Ca<sub>4</sub>F<sub>5</sub>H<sub>3</sub> (P-43m) by r²SCAN -> cell volume 161.0 Å³, number of atoms in the cell 12